Calculated properties

* NaMo3Re3Te6Se2 (R3, rhombohedral), carriers: holes, per-atom: 0.1: DFT (r2SCAN) SC transition temperature (r2SCAN, hole-doped, 0.1 h⁺/atom) 26.9 K, anisotropic Tc at a doping of 0.1 holes per atom (r2SCAN) 25.6 K, r2SCAN electron-phonon coupling constant λ at a doping of 0.1 holes per atom 2.44, r2SCAN ωln for hole doping of 0.1 per atom 10.9 meV